monoclinic Hg3SnTe2Cl6 (C2/m) was studied in r2SCAN+rVV10, where its mean energy of the filled tellurium 5s states measured from the valence band edge equals -10.21 eV, its Te 5p orbital occupancy per atom equals 4.4, its mean energy of the filled tellurium 5p states measured from the valence band edge equals -1.40 eV, its Cl 3p orbital occupancy per atom equals 5.5 and its mean energy of the filled chlorine 3p states measured from the valence band edge equals -1.94 eV.

Within DFT-r2SCAN, orthorhombic ErCo3P2 (Pmmn) is found to have an average net Bader charge per Er atom of 1.64 e, an average net Bader charge per Co atom of 0.00 e and an average net Bader charge per P atom of -0.82 e.

MnFe2B4 (Immm) was studied in DFT-PBEsol, where its shear modulus G equals 169 GPa and its Young's modulus of elasticity equals 429 GPa.

Within DFT-r2SCAN, tetragonal V4Rh5In (P4/mmm) is found to have an In 5p orbital occupancy per atom of 2.2 and an indium 5p band centre (filled states only, Fermi level at zero) of -4.28 eV.

Within r2SCAN+rVV10, the cubic Ca (111)/cubic ThO2 (111) interface (remark: this method failed a lab check: work of separation) is found to have a W_sep of 1.18 J/m².

Within DFT-r2SCAN, Mg2Co3Sb (R-3m) is found to have a shear modulus G of 61.9 GPa, a Young's modulus of elasticity of 155 GPa, a Poisson's ratio σ of 0.25, a D_calc of 6.26 g cm⁻³, a bulk modulus of 105 GPa and a universal anisotropy of 0.24.

cubic YPdAuSn (F-43m) was studied in DFT-r2SCAN (remark: metallic, and in good metals electrons carry most of the heat), where its ratio of bulk to shear moduli (K/G) equals 6.46, its longitudinal speed of sound equals 3.53 km/s, its transverse acoustic velocity equals 1.26 km/s, its average sound velocity equals 1.44 km/s, its θD equals 157 K and its κL,min equals 0.45 W/mK.

Within DFT-r2SCAN, monoclinic CaPtInSn (C2/m) is found to have a reflectivity at 450 nm of 55 %, a reflectivity at 550 nm of 50 %, a reflectivity at 633 nm of 51 % and a reflectivity at 650 nm of 51 %.

Within DFT-r2SCAN, rhombohedral ordered Ba0.5Sr0.5Sn3 (R-3m) is found to have a reflectivity at 450 nm of 68 %, a reflectivity at 550 nm of 66 %, a reflectivity at 633 nm of 66 % and a reflectivity at 650 nm of 66 %.

Within DFT-HSE06, F on O's site in LiNbO2 (R3m) (site 3a at 0 0 0.42) (remark: further charges may be stable) is found to have a (+1/0) CTL above the VBM of 1.39 eV, a (+1/0) CTL below the CBM of 1.06 eV, a (0/-1) CTL above the VBM of 1.65 eV and a (0/-1) CTL below the CBM of 0.80 eV.

monoclinic C5H5AgN2O2 (P21/c) was studied in r2SCAN+rVV10, where its m* of holes at 3° from the c-axis equals 2.2 m0 and its m* of holes at 3° from the normal to (100) equals 3.1 m0.

Within DFT-r2SCAN, Th2AlSi2 (Immm) is found to have an ε″ (interband, 3 eV) of 17 and an ε″ (interband, 5 eV) of 8.5.

Within r2SCAN+U, orthorhombic CaMn2O2(PO4)2 (Fddd) is found to have an effective mass of electrons of 1.40 m0.

Within r2SCAN+rVV10, hexagonal Ba2AgAuP2 (P-6m2) is found to have a bulk modulus of 63 GPa.

Within r2SCAN with HSE06 band edges, a F vacancy (V(F)) in L-Mg2NF is found to have a number of unpaired electrons per defect of charge +1 of 0.00, a number of unpaired electrons per defect of charge 0 of 1 and a number of unpaired electrons per defect of charge -1 of 0.00.

Within r2SCAN+rVV10+SOC, the trigonal TiMo2 (10-11) surface (P-3m1) (8.9 Å thick) is found to have a calculated band gap of 0.00 eV.

Within PBEsol+D3, tetragonal sodium hydrosulfide (I4/m) (ε_biax = -1.2% in the (001) plane) is found to have a calculated band gap of 2.89 eV.

C14H13IN2O5 (Cc) was studied in r2SCAN+rVV10 shifted to the HSE06 gap, where its direct-transition absorption onset at α = 1 × 10⁴ cm⁻¹ equals 4.05 eV, its calculated absorption threshold measured from the band-gap energy equals 0.03 eV, its direct-transition absorption onset at α = 10 × 10⁴ cm⁻¹ equals 4.48 eV, its direct-transition absorption coefficient α(589 nm) equals 0.00 per μm and its ideal PCE at 0.5 μm absorber thickness (direct transitions only) equals 0.0 %.

brownmillerite-type Sr2MnGaO5 was studied in r2SCAN+U, where its average net Bader charge per Sr atom equals 1.61 e, its average net Bader charge per Mn atom equals 1.81 e, its average net Bader charge per Ga atom equals 1.85 e and its average net Bader charge per O atom equals -1.37 e.

Within PET-OMAD-S (machine-learned potential), monoclinic ordered AlP0.5Sb0.5 (Cm) is found to have a lowest zone-center optical phonon frequency (negative if imaginary) of 53.47 cm^-1.

orthorhombic CsBaBr3 (Pnma) (lattice fixed to that of CsPbBr3) was studied in DFT-r2SCAN (remark: without LO-TO splitting), where its top zone-centre optical mode equals 163 cm^-1.

Within DFT-r2SCAN, hexagonal Mg2CoIn3 (P63/mmc) is found to have a mean atoms-in-molecules (AIM) basin volume for Mg of 8.8 Å³, a mean atoms-in-molecules (AIM) basin volume for Co of 19.4 Å³ and a mean atoms-in-molecules (AIM) basin volume for In of 29.3 Å³.

Zr3Fe2In3 (P-62m) was studied in r2SCAN with spin–orbit coupling, where its magnetization due to electron spin equals 0.18 T.

rhombohedral Ba2Sr2Mg3 (R-3m) was studied in DFT-r2SCAN, where its Vzz at the Ba nucleus equals 4.57 ×10²¹ V/m², its Ba quadrupolar asymmetry parameter ηQ equals 0.00, its Ba quadrupolar coupling constant CQ (absolute value) equals 26.1 MHz, its highest nuclear quadrupole resonance frequency of barium equals 13.0 MHz, its Vzz at the Sr nucleus equals -3.18 ×10²¹ V/m² and its Sr quadrupolar asymmetry parameter ηQ equals 0.00.

orthorhombic V3O2F5 (Immm) was studied in r2SCAN+U, where its average frequency weighted by the V partial VDOS equals 297 cm^-1, its average frequency weighted by the O partial VDOS equals 479 cm^-1 and its average frequency weighted by the F partial VDOS equals 318 cm^-1.

monoclinic Zn3Mo2O9 (P21/m) was studied in DFT-r2SCAN, where its position of the strongest Raman peak equals 966 cm^-1, its area percentage of the strongest Raman peak equals 25, its Raman scattering efficiency of the most intense mode equals 270 ×10⁻⁹ per cm per sr, its Raman scattering efficiency integrated over the whole spectrum equals 1100 ×10⁻⁹ per cm per sr and its Tr(ε∞)/3 equals 3.49.

Within DFT-r2SCAN, LuAg2 (I4/mmm) is found to have an ε″ (interband, 3 eV) of 11 and an ε″ (interband, 5 eV) of 5.9.

monoclinic KBe2B3O7 (C2/c) was studied in DFT-r2SCAN, where its percentage change in lattice constant a for a volume change of 1% equals 0.18, its percentage b-axis strain at 1% volumetric strain equals 0.00 and its percent c-axis strain at 1% volumetric strain equals 0.85.

Within r2SCAN with spin–orbit coupling, AlB2-type titanium diboride (P6/mmm) (remark: The undoped crystal's own electrons and holes change the coefficient by 10 μV/K or more up to 10²¹ per cm³ at 300 K, up to 10²¹ at 600 K and up to 10²¹ at 900 K, and the second set's often at heavier doping and lower temperature too. Those values, of which some even have their sign reversed, hang on the overlap, and on giving electrons and holes the same relaxation time. r2SCAN can close a real gap) is found to have an undoped Seebeck coefficient α at room temperature (scattering rate ∝ DOS) of 2 μV K⁻¹, an undoped Seebeck coefficient α at 600 K (scattering rate ∝ DOS) of -6 μV K⁻¹ and an undoped Seebeck coefficient α at 900 K (scattering rate ∝ DOS) of -9 μV K⁻¹.

orthorhombic ScRh2B3 (Cmcm) was studied in DFT-r2SCAN, where its λ_dip (reflectance) equals 450 nm and its reflectivity at the bottom of the spectral dip equals 45 %.

monoclinic C10H13ClN2O4S (C2/m) was studied in r2SCAN with spin–orbit coupling, where its valence-band spin splitting equals 0.00 meV, its linear-in-k valence-band spin-splitting parameter equals 0.00 eV Å, its conduction-band spin splitting Δc equals 0.00 meV and its k-linear conduction-band spin-splitting coefficient equals 0.00 eV Å.

Within r2SCAN+rVV10, monoclinic Ba2InSe4 (P21/m) is found to have a Ba-5d N(EF) per eV per Ba atom of 0.010, an In-5s N(EF) per eV per In atom of 0.007, an In-5p N(EF) per eV per In atom of 0.013 and a Se-4p N(EF) per eV per Se atom of 0.11.